Calculations on Ba2CaZn6 (space group P6/mmm) with r2SCAN yield a field gradient Vzz (Ba) of -7.02 ×10²¹ V/m², a field gradient's asymmetry (Ba) of 0.00, a quadrupole coupling size (Ba) of 40.1 MHz, a highest NQR line (Ba) of 20.0 MHz, a field gradient Vzz (Ca) of -0.22 ×10²¹ V/m² and a field gradient's asymmetry (Ca) of 0.00.